derived from perturbation theory for the dielectric response (r²SCAN) run on RhNbO4 [I41md] finished: largest principal refractive index = 2.96, largest principal value of Z*(Nb) = 8.17 e
derived from perturbation theory for the dielectric response (r²SCAN) run on Br3 Cl2 Sc1 [C2/m, No. 12] finished: largest principal refractive index = 2.47, largest principal value of Z*(Sc) = 5.00 e
derived from perturbation theory for the dielectric response (r²SCAN) run on KSbS2 [C2/c] finished: largest principal refractive index = 2.73, average Sb BEC = 2.86 e
derived from perturbation theory for the dielectric response (r²SCAN) run on Cl5 Rb1 Zr1 [C2/m, No. 12] finished: largest principal refractive index = 1.80, largest principal value of Z*(Zr) = 5.43 e
derived from perturbation theory for the dielectric response (r²SCAN) run on Bi1 Sc1 Te3 [C2/m, No. 12] finished: largest principal refractive index = 4.06, average Bi BEC = 4.79 e
derived from perturbation theory for the dielectric response (r²SCAN) run on molybdenum(VI) oxide-II finished: largest principal refractive index = 2.41, largest principal value of Z*(Mo) = 7.64 e
derived from perturbation theory for the dielectric response (r²SCAN) run on Cs1 Te2 Tl1 [I-4m2, No. 119] finished: largest principal refractive index = 2.91, average Tl BEC = 3.07 e
derived from perturbation theory for the dielectric response (r²SCAN) run on BiSeBr (bismuth selenobromide) [Pnma, No. 62] finished: largest principal refractive index = 3.09, average Bi BEC = 4.03 e